Simulation summary

Within r²SCAN, SrIr2In8 (Pbam) is found to have an E$_f$ of -0.4 eV atom⁻¹. Mn3VRh4 (Im-3m) was studied in PET-OMat-S (machine-learned potential), where its E$_f$ equals -0.2 eV atom⁻¹.